Task: estimate the r²SCAN result for tetragonal LaSc₂Au₃ [P4/mmm, No. 123].
Answer: computed band gap in the presence of spin-orbit coupling 0.00 eV

Q: What does r²SCAN+rVV10 give for NiAl(110) [Pm3̄m] on MgAl₂Se₄(0001) [R3̄m]?
A: The closest atomic contact across the interface is 3.50 Å and the interfacial dipole is 0.40 eV.

Q: What does r²SCAN give for tetragonal YRhP [I4₁md, No. 109]?
A: The modulus of elasticity in shear is 45.8 GPa, the Young's modulus of elasticity is 124 GPa, the Poisson's coefficient ν is 0.35, the mass density is 6.68 g/cc, the K is 140 GPa and the universal anisotropy is 0.12.

Task: estimate the r²SCAN+rVV10 with HSE06 band edges result for NiAl(110) on AlF3(11−20) (rhombohedral trifluoride structure).
Answer: n-type Schottky barrier height 2.50 eV

Q: What does r²SCAN give for rhombohedral Zr₂PdAl₃ [R3̄m, No. 166]?
A: The density of electronic states at ε_F is 0.51 per eV per atom.

Q: What does HSE06 give for orthorhombic CsDyCdSe₃ [Cmcm, No. 63]?
A: The formation energy per atom is -1.55 eV per atom.

Task: estimate the r²SCAN result for orthorhombic La₆Ga₅Al [Immm, No. 71].
Answer: ε_2 at 0.5 eV excluding the intraband (Drude) term 4.7, ε_2 at 0.75 eV excluding the intraband (Drude) term 25, ε_2 at 1 eV excluding the intraband (Drude) term 45, ε_2 at 1.25 eV excluding the intraband (Drude) term 54, ε_2 at 1.5 eV excluding the intraband (Drude) term 44 and ε_2 at 2 eV excluding the intraband (Drude) term 23

Task: estimate the HSE06 result for orthorhombic CaCuScSeS₂ [Cmcm, No. 63].
Answer: computed minimum direct band gap 1.78 eV and computed band gap in the presence of spin-orbit coupling 1.66 eV

Task: estimate the r²SCAN+rVV10 result for rhombohedral Cd₅ZnSSe₅ [R3, No. 146] (under biaxial strain of +1% in the (0001) plane, other dimensions fixed).
Answer: strain-induced change in total energy 2.127 meV per atom and mean in-plane stress (negative in compression) 1.244 GPa

Q: What does r²SCAN+rVV10 give for CoAl(110) on YB2(10−11) (aluminium diboride structure)?
A: The interfacial cleavage energy is 2.98 J m-2, the work of adhesion (capped at twice the metal surface energy) is 2.98 J m-2, the contact angle (CA) is 83 ° and the interfacial distance is 1.81 Å.

Task: estimate the MACE-MPA-0+D3(BJ) (machine-learned potential) result for KTlO [R-3m] (remark: without LO-TO splitting).
Answer: highest Γ-point phonon frequency 358 cm-1

Q: What does r²SCAN with spin–orbit coupling give for hole carriers in tetragonal YIrSi₃ [I4mm, No. 107] (remark: The undoped crystal's own electrons and holes change the coefficient by 10 μV/K or more up to 10²¹ per cm³ at 300 K, up to 10²¹ at 600 K and up to 10²¹ at 900 K, and the second set's often at heavier doping and lower temperature too. Those values hang on the overlap, and on giving electrons and holes the same relaxation time. HSE06 gives these bands no gap)?
A: The Seebeck coefficient (1e+18 cm⁻³ doping, 600 K) is 3 μV/K, the Seebeck coefficient (1e+19 cm⁻³ doping, 600 K) is 3 μV/K, the Seebeck coefficient (1e+20 cm⁻³ doping, 600 K) is 3 μV/K and the Seebeck coefficient (1e+21 cm⁻³ doping, 600 K) is 4 μV/K.

Q: What does r²SCAN+rVV10 give for orthorhombic K₄BaV₂S₈ [Ibam, No. 72]?
A: The magnitude of the V quadrupole coupling constant is 1.48 MHz and the highest NQR transition frequency for V is 0.286 MHz.

Task: estimate the r²SCAN+rVV10 result for rhombohedral SrSnTe₂ [R3̄m, No. 166].
Answer: Sr-projected mean phonon frequency 106 cm-1, Sn-projected mean phonon frequency 70 cm-1 and Te-projected mean phonon frequency 84 cm-1

Q: What does MACE-MPA-0 (machine-learned potential) give for tetragonal BaAg₂GaGe [I4mm, No. 107]?
A: The elastic constant C44 is 30.29 GPa, the VRH Poisson's ratio is 0.303, the speed of sound (longitudinal, polycrystalline) is 3.454 km s⁻¹, the isotropic aggregate V_S is 1.836 km s⁻¹ and the Debye temperature from elastic constants is 212.4 K.

Q: What does r²SCAN give for MnRhPt2 [P4/mmm]?
A: The mean imaginary dielectric constant ε₂ due to interband transitions at wavelengths of 800 to 2500 nm is 62.

Task: estimate the r²SCAN+rVV10 result for rhombohedral NiGeO₃ [R32, No. 155] (R32 atomic arrangement with 88% mixed pairs) (remark: not the ground state).
Answer: electron effective mass 0.30 m0

Q: What does r²SCAN+rVV10 give for AgScO₂(0001) [R3̄m] on MgI₂(0001) [P3̄m1]?
A: The work of separation (WoS) is 0.612 J m-2, the closest atomic contact across the interface is 2.72 Å and the interfacial dipole is 0.635 eV.

Q: What does r²SCAN+rVV10 give for triclinic C₁₀H₁₁CdNO₈ [P1̄, No. 2]?
A: The hull distance is 134 meV per atom, the crystal binding energy relative to isolated atoms is 4.91 eV per atom and the mass density is 2.25 g/cc.

Q: What does PBEsol give for trigonal Pt₃Au₂Cu [P3̄m1, No. 164] (remark: without LO-TO splitting)?
A: The highest Γ-point phonon frequency is 245 cm-1.

Task: estimate the PBE0 result for B_Si-N_O in low quartz (silica) (remark: B_Si–N_O(+2) has rearranged away from the named sites; the host may rearrange around B_Si–N_O(+2)).
Answer: E_bind ((B_Si–N_O)•• from B_Si• + N_O•, > 0 is attractive) 2.77 eV

Q: What does r²SCAN+rVV10 give for glassy Zr₀.₃₁Ti₀.₂₈Al₀.₂₆Hf₀.₁₅O₁.₈₇ (remark: a learned potential made the glass; this method failed its lab check; its conductivities tend to be low)?
A: The Allen–Feldman κ at 100 K is 0.444 W m-1 K-1, the Allen–Feldman κ at 150 K is 0.660 W m-1 K-1, the Allen–Feldman κ at 200 K is 0.824 W m-1 K-1, the Allen–Feldman κ at 250 K is 0.944 W m-1 K-1, the Allen–Feldman κ at 400 K is 1.14 W m-1 K-1 and the Allen–Feldman κ at 500 K is 1.20 W m-1 K-1.

Q: What does r²SCAN give for orthorhombic MgIrCu [Imma, No. 74]?
A: The C44 is 81.2 GPa, the C55 is 84.8 GPa and the C66 is 47.9 GPa.

Task: estimate the r²SCAN+rVV10 shifted to the HSE06 gap result for monoclinic FrVTe₂ [C2/c, No. 15].
Answer: computed absorption threshold measured from the band-gap energy 0.17 eV, lowest photon energy with direct absorption coefficient α_dir ≥ 10 μm⁻¹ 1.11 eV, absorption coefficient at 589 nm from direct transitions 11 per μm and limiting efficiency of a 0.5-micrometre-thick solar cell based on the direct absorption spectrum 17.8 %

Task: estimate the HSE06 result for the (10-10) surface of CaPt2In [P63/mmc] (11.8 Å film).
Answer: work function 3.72 eV

Q: What does r²SCAN with spin–orbit coupling give for hole carriers in monoclinic AgHg₂InSe₄ [Cm, No. 8] (remark: The undoped crystal's own electrons and holes change the coefficient by 10 μV/K or more up to 10¹⁹ per cm³ at 300 K, up to 10²⁰ at 600 K and up to 10²⁰ at 900 K, and the second set's often at heavier doping and lower temperature too. Those values, of which some even have their sign reversed, hang on the gap, and on giving electrons and holes the same relaxation time. r2SCAN usually makes a gap too narrow. HSE06 gives these bands a gap of 0.23 eV)?
A: The Seebeck coefficient (1e+18 cm⁻³ doping, 300 K) is -16 μV/K, the Seebeck coefficient (1e+19 cm⁻³ doping, 300 K) is 110 μV/K, the Seebeck coefficient (1e+20 cm⁻³ doping, 300 K) is 114 μV/K and the Seebeck coefficient (1e+21 cm⁻³ doping, 300 K) is 34 μV/K.

Task: estimate the WC result for cubic BaCa₃Pd [Pm3̄m, No. 221] (remark: doubtful).
Answer: DOS near E_F (about ±0.2 eV) 0.907 states/eV per atom

Q: What does r²SCAN give for Ni3C [P6322]?
A: The L* (CIELAB colour) is 72, the CIELAB a* (+ red, − green) is 1, the CIELAB yellow-blue coordinate b* is 0.00 and the C* (CIELAB color) is 1.

Task: estimate the r²SCAN+rVV10 result for rhombohedral Ti₂SeS₃ [R3̄m, No. 166].
Answer: density of electronic states at ε_F 0.068 per eV per atom

Q: What does r²SCAN give for monoclinic Pd₂Cu₃ [C2/m, No. 12]?
A: The C44 is 73.5 GPa, the C55 is 44.8 GPa, the C66 is 77.9 GPa, the C15 is 30.4 GPa, the C25 is -4.2 GPa and the C35 is -21.1 GPa.

Q: What does r²SCAN give for ScMg2Bi [P4/mmm]?
A: The modulus of elasticity in shear is 19.1 GPa, the Young's modulus of elasticity is 50.8 GPa, the Poisson's coefficient ν is 0.33, the mass density is 5.39 g/cc, the K is 47.3 GPa and the universal anisotropy is 0.57.

Q: What does HSE06 give for thortveitite-type indium germanate?
A: The computed minimum vertical band gap is 3.900 eV and the orientationally averaged effective hole mass (harmonic average) is 1.404 m0.
Experimentally, it has a band gap of 4.43 eV.